First-principles data

## In₂PtNiBa (P4/nmm)
r2SCAN meta-GGA results
ε_2 at 3 eV excluding the intraband (Drude) term: 7.9
ε_2 at 5 eV excluding the intraband (Drude) term: 4.4

## YAuSi (Pmmm)
r2SCAN meta-GGA results
ε_2 at 0.5 eV excluding the intraband (Drude) term: 20
ε_2 at 0.75 eV excluding the intraband (Drude) term: 19
ε_2 at 1 eV excluding the intraband (Drude) term: 18
ε_2 at 1.25 eV excluding the intraband (Drude) term: 16
ε_2 at 1.5 eV excluding the intraband (Drude) term: 14
ε_2 at 2 eV excluding the intraband (Drude) term: 13

## Sb5Se5S2 (C2/m)
r2SCAN+rVV10 results
ε_2 at 0.5 eV excluding the intraband (Drude) term: 15
ε_2 at 0.75 eV excluding the intraband (Drude) term: 9.3
ε_2 at 1 eV excluding the intraband (Drude) term: 9.0
ε_2 at 1.25 eV excluding the intraband (Drude) term: 13
ε_2 at 1.5 eV excluding the intraband (Drude) term: 18
ε_2 at 2 eV excluding the intraband (Drude) term: 17

## ZnZr₃Hf₂ (P4/mmm)
r2SCAN meta-GGA results
ε_2 at 3 eV excluding the intraband (Drude) term: 14
ε_2 at 5 eV excluding the intraband (Drude) term: 9.1

## Ba2AgGa7 (P-4m2)
r2SCAN meta-GGA results
ε_2 at 3 eV excluding the intraband (Drude) term: 17
ε_2 at 5 eV excluding the intraband (Drude) term: 5.7

## Pt2InGe (Pbcm)
r2SCAN meta-GGA results
ε_2 at 3 eV excluding the intraband (Drude) term: 10
ε_2 at 5 eV excluding the intraband (Drude) term: 8.5

## ordered Sr₀.₅Ca₀.₅Cu (R3m)
r2SCAN+rVV10 results
ε_2 at 3 eV excluding the intraband (Drude) term: 4.0
ε_2 at 5 eV excluding the intraband (Drude) term: 2.4

## InPdPr (P6̄2m)
r2SCAN meta-GGA results
ε_2 at 3 eV excluding the intraband (Drude) term: 16
ε_2 at 5 eV excluding the intraband (Drude) term: 6.9

## In₄AuPdNa₂ (Amm2)
r2SCAN meta-GGA results
ε_2 at 3 eV excluding the intraband (Drude) term: 8.9
ε_2 at 5 eV excluding the intraband (Drude) term: 3.4

## YPd7Te2 (I4/mmm)
r2SCAN meta-GGA results
ε_2 at 0.5 eV excluding the intraband (Drude) term: 32
ε_2 at 0.75 eV excluding the intraband (Drude) term: 26
ε_2 at 1 eV excluding the intraband (Drude) term: 26
ε_2 at 1.25 eV excluding the intraband (Drude) term: 20
ε_2 at 1.5 eV excluding the intraband (Drude) term: 27
ε_2 at 2 eV excluding the intraband (Drude) term: 20

## Au₅YLa₄ (P4/mmm)
r2SCAN meta-GGA results
ε_2 at 3 eV excluding the intraband (Drude) term: 4.0
ε_2 at 5 eV excluding the intraband (Drude) term: 9.2

## Zn₃MgSr₂Ge₄ (P4̄m2)
r2SCAN meta-GGA results
ε_2 at 0.5 eV excluding the intraband (Drude) term: 18
ε_2 at 0.75 eV excluding the intraband (Drude) term: 13
ε_2 at 1 eV excluding the intraband (Drude) term: 9.7
ε_2 at 1.25 eV excluding the intraband (Drude) term: 8.2
ε_2 at 1.5 eV excluding the intraband (Drude) term: 7.6
ε_2 at 2 eV excluding the intraband (Drude) term: 15

## ordered Hf₀.₅Zr₁.₅Si (Fmm2)
r2SCAN meta-GGA results
ε_2 at 0.5 eV excluding the intraband (Drude) term: 42
ε_2 at 0.75 eV excluding the intraband (Drude) term: 34
ε_2 at 1 eV excluding the intraband (Drude) term: 32
ε_2 at 1.25 eV excluding the intraband (Drude) term: 27
ε_2 at 1.5 eV excluding the intraband (Drude) term: 22
ε_2 at 2 eV excluding the intraband (Drude) term: 19

## Zn₃PdBa₂ (Fmmm)
r2SCAN meta-GGA results
ε_2 at 0.5 eV excluding the intraband (Drude) term: 56
ε_2 at 0.75 eV excluding the intraband (Drude) term: 41
ε_2 at 1 eV excluding the intraband (Drude) term: 31
ε_2 at 1.25 eV excluding the intraband (Drude) term: 25
ε_2 at 1.5 eV excluding the intraband (Drude) term: 19
ε_2 at 2 eV excluding the intraband (Drude) term: 9.8

## CuPt₃Ca₄ (Pmm2)
r2SCAN meta-GGA results
ε_2 at 3 eV excluding the intraband (Drude) term: 11
ε_2 at 5 eV excluding the intraband (Drude) term: 5.2

## LaCoGa4 (Cmcm)
r2SCAN meta-GGA results
ε_2 at 3 eV excluding the intraband (Drude) term: 16
ε_2 at 5 eV excluding the intraband (Drude) term: 8.6